Simulation summary

Task: estimate the r2SCAN result for Au (Fm-3m, cubic).
Answer: Cv (T = 50 K) 16.1 J/(mol K), Cv (T = 100 K) 22.0 J/(mol K), Cv (T = 200 K) 24.1 J/(mol K), Cv (T = 298 K) 24.6 J/(mol K), Cv (T = 600 K) 24.9 J/(mol K) and Cv (T = 1000 K) 24.9 J/(mol K)
When Au (Fm-3m) is measured, the heat capacity is 25.4 J/(mol K) (293 K).